Simulation summary

According to DFT (r2SCAN), orthorhombic Ba8Zn (Fmmm, no. 69) has a ρ_calc of 3.58 g cm⁻³. According to DFT (r2SCAN), La23Mg4Ir7 (P63mc) has a ρ_calc of 7.35 g cm⁻³, a signed distance to the hull of all other phases (positive above) of -7 meV atom⁻¹, a cohesion energy of 4.82 eV per atom and a DOS(EF) of 0.98 per eV per atom. According to DFT (r2SCAN), Ca5Al5Sb (P-6m2) has a ρ_calc of 2.74 g cm⁻³, a signed distance to the hull of all other phases (positive above) of 43 meV atom⁻¹, a cohesion energy of 3.32 eV per atom and a DOS(EF) of 0.13 per eV per atom. According to r2SCAN+rVV10, orthorhombic AgAlMg2Se4 (Pmn21, no. 31) has a ρ_calc of 4.11 g cm⁻³, a signed distance to the hull of all other phases (positive above) of 10 meV atom⁻¹ and a cohesion energy of 3.75 eV per atom. At the DFT (r2SCAN) level, LiCdInI4 (Pnma) shows a ρ_calc of 4.95 g cm⁻³, a signed distance to the hull of all other phases (positive above) of 28 meV atom⁻¹ and a cohesion energy of 2.27 eV per atom. According to r2SCAN+rVV10, Co2ZnGa4Ge (Cmm2) has a ρ_calc of 7.40 g cm⁻³, a cohesion energy of 3.61 eV per atom and a DOS(EF) of 0.216 per eV per atom. According to r2SCAN+rVV10, monoclinic ordered CuSe0.2S0.8 (C2/m, no. 12) has a ρ_calc of 5.04 g cm⁻³, a cohesion energy of 3.84 eV per atom and a DOS(EF) of 0.629 per eV per atom. According to r2SCAN+rVV10, Hf3ZrO (Cm) has a ρ_calc of 11.60 g cm⁻³, a signed distance to the hull of all other phases (positive above) of 59 meV atom⁻¹, a cohesion energy of 6.95 eV per atom and a DOS(EF) of 0.53 per eV per atom. According to r2SCAN+rVV10, amorphous Sn44In21Ga18Al17 oxide (remark: a learned potential made the glass) has a volumetric mass density of 5.921 g cm⁻³, a Young's modulus of 131.436 GPa, an avg. CN of cations of 5.358, a mean bond length of 2.023 angstrom and an energy of formation of -2.020 eV per atom. According to r2SCAN+rVV10, amorphous Hf59Ti29Y12 oxide (remark: a learned potential made the glass) has a density d of 7.54 g cm⁻³. At the r2SCAN+rVV10 level, tetragonal KMgP (P4/nmm, no. 129) shows a ρ_calc of 2.12 g cm⁻³, a signed distance to the hull of all other phases (positive above) of -172 meV atom⁻¹ and a cohesion energy of 2.91 eV per atom. At the DFT (r2SCAN) level, orthorhombic CoNi6W (Fmmm, no. 69) shows a ρ_calc of 11.1 g cm⁻³. At the DFT (r2SCAN) level, trigonal Ir2LaO6 (P-31m, no. 162) shows a ρ_calc of 8.39 g cm⁻³, a signed distance to the hull of all other phases (positive above) of 55 meV atom⁻¹ and a cohesion energy of 5.55 eV per atom. At the r2SCAN+rVV10 level, a-Al0.72Zr0.28O1.38N0.17 (remark: a learned potential made the glass) shows a volumetric mass density of 3.931 g cm⁻³, a Young's modulus of 156.436 GPa, an avg. CN of cations of 4.962, a mean bond length of 1.928 angstrom and an energy of formation of -3.104 eV per atom. According to DFT (r2SCAN), Ta3WCN3 (Pmm2) has a ρ_calc of 15.16 g cm⁻³, a signed distance to the hull of all other phases (positive above) of 38 meV atom⁻¹, a cohesion energy of 7.75 eV per atom and a DOS(EF) of 0.05 per eV per atom. According to DFT (r2SCAN), monoclinic BaCV (Cm, no. 8) has a ρ_calc of 4.13 g cm⁻³, a signed distance to the hull of all other phases (positive above) of 77 meV atom⁻¹, a cohesion energy of 5.11 eV per atom and a DOS(EF) of 0.49 per eV per atom. At the DFT (r2SCAN) level, amorphous Fe78B13Co9 (remark: a learned potential made the glass; some cells are partly ordered) shows a density d of 7.54 g cm⁻³. According to r2SCAN+rVV10, a-SnO2-Ga2O3-In2O3 (16.3 mol% Ga2O3 and 14.4 mol% In2O3, balance SnO2) (remark: a learned potential made the glass) has a density d of 6.36 g cm⁻³. At the DFT (r2SCAN) level, PbCdUO6 (Pmma) shows a ρ_calc of 8.46 g cm⁻³, a signed distance to the hull of all other phases (positive above) of 15 meV atom⁻¹ and a cohesion energy of 5.01 eV per atom. At the r2SCAN+rVV10 level, monoclinic O7SiTa2 (C2, no. 5) shows a ρ_calc of 6.78 g cm⁻³, a signed distance to the hull of all other phases (positive above) of 16 meV atom⁻¹ and a cohesion energy of 7.24 eV per atom. At the DFT (r2SCAN) level, zinc-blende BeS (F-43m) shows a ρ_calc of 2.36 g cm⁻³, a signed distance to the hull of all other phases (positive above) of -1222 meV atom⁻¹ and a cohesion energy of 4.60 eV per atom. Experimentally, it has a density of 2.36 g/cm³ (cubic, 298 K) and a cohesive energy of 824 kJ/mol, or 4.27 eV per atom (heats of formation). According to r2SCAN+rVV10, tetragonal Br6Co2Sn (I4mm, no. 107) has a ρ_calc of 4.46 g cm⁻³, a signed distance to the hull of all other phases (positive above) of 169 meV atom⁻¹ and a cohesion energy of 2.99 eV per atom. According to r2SCAN+rVV10, Te10S2O11 (Pmn21) (no spin) has a ρ_calc of 5.44 g cm⁻³, a cohesion energy of 3.53 eV per atom and a DOS(EF) of 0.136 per eV per atom. According to DFT (r2SCAN), InGaF6 (R-3) has a ρ_calc of 4.75 g cm⁻³, a signed distance to the hull of all other phases (positive above) of -6 meV atom⁻¹ and a cohesion energy of 4.14 eV per atom.